Computed values

When SrZr3N4 [R-3m] is calculated with DFT (r2SCAN), the net magnetic moment is 0.00 μB/formula unit.
When KNa2AlF6 [Fm-3m] is calculated with r2SCAN+rVV10, the net magnetic moment is 0.00 μB/formula unit.
When CaHfN2 [#166] is calculated with r2SCANh, the net magnetic moment is 0.00 μB/formula unit.
When cubic N3TaTh is calculated with DFT (r2SCAN), the net magnetic moment is 0.00 μB/formula unit.
We ran r2SCAN+U on O20Tc3Ti6V [#109] and found that its net magnetic moment is 0.00 μB/formula unit.
We ran DFT (r2SCAN) on CrCsTe2 [#166] (remark: other calculations of this phase find no net moment) and found that its net magnetic moment is 3.0 μB/formula unit.
When CrN5Zr4 [#166] is calculated with TASK (remark: another spin order may be lower), the net magnetic moment is 2.25 μB/formula unit.
When Br6KNpSr [#163] is calculated with r2SCAN+rVV10, the net magnetic moment is 0.00 μB/formula unit.
We ran DFT (r2SCAN) on CCo2PSc [#63] and found that its net magnetic moment is 0.51 μB/formula unit.
We ran DFT (r2SCAN) on AuCu26 [#225] and found that its net magnetic moment is 0.00 μB/formula unit.
We ran DFT (r2SCAN) on MoO8Ta2V [#8] (remark: another spin order may be lower) and found that its net magnetic moment is 3.00 μB/formula unit.
When NiTaV [#38] is calculated with DFT (r2SCAN), the net magnetic moment is 0.00 μB/formula unit.
When Cr2La3N6 [#139] is calculated with DFT (r2SCAN), the net magnetic moment is 0.00 μB/formula unit.
When Mo6NiS8 [#148] is calculated with DFT-PBEsol (remark: another spin order may be lower), the net magnetic moment is 0.63 μB/formula unit.
When Cl2O2Os [#139] is calculated with rVV10, the net magnetic moment is 0.31 μB/formula unit.
When LaSe2Tl [#166] is calculated with DFT (r2SCAN), the net magnetic moment is 0.00 μB/formula unit.
We ran DFT (r2SCAN) on Cs2TiSnW2O8(AsO4)2 [P3] and found that its net magnetic moment is 0.00 μB/formula unit.
We ran r2SCAN+rVV10 on Ba3O12SrW2Zn2 [#160] and found that its net magnetic moment is 0.00 μB/formula unit.
We ran AM05 on L10 iron palladium and found that its net magnetic moment is 3.33 μB/formula unit.
When ZrMo3N6 [P63/mcm] is calculated with DFT (r2SCAN), the net magnetic moment is 0.00 μB/formula unit.
When Ba2Cl6Mn [#14] is calculated with r2SCAN+U+rVV10, the net magnetic moment is 0.00 μB/formula unit.
We ran DFT-PBEsol on Co4IrPdPt2 [#10] (remark: another spin order may be lower) and found that its net magnetic moment is 8.50 μB/formula unit.
When FeGaI6 [Cm] is calculated with rev-vdW-DF2 (remark: another spin order may be lower), the net magnetic moment is 5.00 μB/formula unit.
When HoLiS2 [#166] is calculated with DFT (r2SCAN) (remark: 4f moments left out), the net magnetic moment is 0.00 μB/formula unit.
When HgTe2Y3 [#164] is calculated with r2SCAN+rVV10, the net magnetic moment is 0.00 μB/formula unit.
When GdAlO3 [R-3c] is calculated with DFT (r2SCAN), the net magnetic moment is 0.00 μB/formula unit.
We ran DFT-PBEsol on Th2MgTe [Fm-3m] and found that its net magnetic moment is 0.00 μB/formula unit.
We ran DFT (r2SCAN) on Sb4Tb5Te [#71] (remark: 4f moments left out) and found that its net magnetic moment is 0.00 μB/formula unit.
We ran r2SCAN+rVV10 on Br2CeCl4Li2 [#12] and found that its net magnetic moment is 0.00 μB/formula unit.
When beta-manganese dioxide [#136] is calculated with r2SCANh, the net magnetic moment is 0.00 μB/formula unit.
When cobalt chromite (CoCr2O4) [#216] is calculated with DFT-PBEsol (remark: another spin order may be lower), the net magnetic moment is 5.98 μB/formula unit.
When NaIrGe2As [I4mm] is calculated with DFT (r2SCAN), the net magnetic moment is 0.00 μB/formula unit.